Computed values

[DFT (r2SCAN)] Mg2Rh5GeB2 (P4/mbm), (110) surface: ΔE_H* (r2SCAN) = -0.63 eV, ΔE_S* (r2SCAN) = -1.604 eV, hydrogen adsorption energy minus sulfur adsorption energy with the r2SCAN meta-GGA functional = 0.97 eV
[DFT (r2SCAN)] LaMg4Cu(11-20) surface (P-62m): ΔE_H* (r2SCAN) = -0.82 eV, ΔE_S* (r2SCAN) = -3.42 eV, hydrogen adsorption energy minus sulfur adsorption energy with the r2SCAN meta-GGA functional = 2.60 eV